r²SCAN predicts that Cd₄Sn₄Se₅STe₂ in I4mm, tetragonal has a volume of the conventional unit cell of 841.3 Å³, a number of atoms in the cell of 32 and a volume per atom of 26.29 Å³.
r²SCAN+rVV10 gives NaCa4 in P63/mmc a conventional cell volume of 420.9 Å³ and a number of atoms in the cell of 10.
SevenNet-l3i5 (machine-learned potential) predicts that cubic Laves phase LuAl2 in Fd-3m has a unit cell volume of 466.3 Å³, a number of atoms in the cell of 24 and a volume per atom of 19.43 Å³.
r²SCAN predicts that YSn3 in P4/mmm has a unit-cell volume of 103.5 Å³ and a number of atoms in the cell of 4.
r²SCAN+U gives the francium vanadium oxide Fr₂V₃O₈ in P4bm, tetragonal a conventional cell volume of 501.5 Å³ and a number of atoms in the cell of 26.
r²SCAN gives Nb2SbO7F in Cmmm a volume of the conventional unit cell of 264.0 Å³ and a number of formula units Z of 2.
GGA-PBEsol predicts that the Mg-La-Al compound MgLa₂Al in Fm3̄m, cubic has a conventional cell volume (16 atoms) of 444.2 Å³.
GGA-PBEsol predicts that the Mn-Co-Sn compound MnCoSn in P6₃/mmc, hexagonal has a cell volume (Z = 2) of 84.03 Å³.
GGA-PBEsol predicts that the La-Ga compound La₃Ga₄ in Immm, orthorhombic has a volume of the unit cell (Z = 2) of 352.2 Å³.
SevenNet-0 (machine-learned potential) gives HgBe₇S₆Te₂ in P3m1, trigonal a unit cell volume (Z = 1) of 283.9 Å³.
HSE06 predicts that Sc2LiAlGa in Pmc21 has a volume of the unit cell (10 atoms) of 197.5 Å³.
GGA-PBEsol predicts that the Cs-Ti-Mo-In compound CsTi₄Mo₆In₄ in P4/mmm, tetragonal has a cell volume (Z = 1) of 324.1 Å³.
GGA-PBEsol gives the gallium aluminum indium phosphide GaAlInP₃ in Cm, monoclinic a cell volume V (48 atoms) of 1050 Å³.
r²SCAN predicts that rhombohedral Ir₃Te₈ has a unit cell volume (hexagonal axes, Z = 3) of 823.1 Å³ and a volume per atom of 24.94 Å³.
r²SCAN gives the thulium technetium nitride TmTcN₂ in Pnma, orthorhombic a volume of the conventional unit cell of 181.0 Å³ and a number of atoms in the cell of 16.
HSE06 gives the Pt-Au-Zn compound PtAu₂Zn₃ in P4/mmm, tetragonal a unit-cell volume of 92.34 Å³ and a number of atoms in the cell of 6.
GGA-PBEsol gives Sr2ZrPbO6 in Amm2 a conventional cell volume (20 atoms) of 294.4 Å³.
r²SCAN+rVV10 gives NaLi₇Mg₄Cd₄Bi₈ in I4̄m2, tetragonal a unit cell volume of 1270 Å³ and a number of atoms in the cell of 48.
r²SCAN+rVV10 gives wurtzite BeSe a volume of the conventional unit cell of 68.32 Å³ and a number of atoms in the cell of 4.
vdW-DF3-opt2 predicts that the Hf-Zn compound HfZn₂ in P3̄m1, trigonal has a volume of the unit cell (Z = 2) of 97.29 Å³.
MACE-MPA-0 (machine-learned potential) gives ordered CdS₀.₆Se₀.₄ in R3m, rhombohedral a unit cell volume (hexagonal axes) of 835.0 Å³ and a number of atoms in the cell of 30.
r²SCAN predicts that Cu3Au-type TiPt₃ has a volume of the unit cell of 60.28 Å³ and a number of atoms in the cell of 4.
PET-OMAD-S (machine-learned potential) gives the barium strontium magnesium antimonide BaSrMg₄Sb₄ in C2/m, monoclinic a conventional cell volume of 612.0 Å³ and a number of atoms in the cell of 20.
PET-MAD-S 1.6+D3(BJ) (machine-learned potential) gives BiSbSeTe2 in C2/m a unit-cell volume (Z = 4) of 638.3 Å³.
SCAN+rVV10 gives the lead mercury telluride PbHg₃Te₄ in I4̄2m, tetragonal a volume of the unit cell of 589.8 Å³ and a number of atoms in the cell of 16.
r²SCAN gives Ti₈CO₄ in P4̄m2, tetragonal a conventional cell volume (13 atoms) of 149.8 Å³.
r²SCAN predicts that the La-Rh-Zn compound LaRhZn₃ in P2₁/m, monoclinic has a volume of the unit cell (10 atoms) of 182.2 Å³.
GGA-PBEsol predicts that the indium nitride InN in F4̄3m, cubic has a unit-cell volume (Z = 4) of 123.4 Å³.
GGA-PBEsol gives HgGeO3 in R32 a conventional cell volume (hexagonal axes, Z = 6) of 352.9 Å³.
r²SCAN predicts that the La-Au-Sn compound La₃Au₉Sn₂ in Immm, orthorhombic has a unit-cell volume of 632.2 Å³ and a number of atoms in the cell of 28.
HSE06 gives the potassium aluminum oxide KAl₂₃O₃₄ in Amm2, orthorhombic a volume of the unit cell (Z = 2) of 1172 Å³.
GGA-PBE predicts that Mn2Pd3Sn in P-3m1 has a volume of the conventional unit cell (12 atoms) of 193.6 Å³.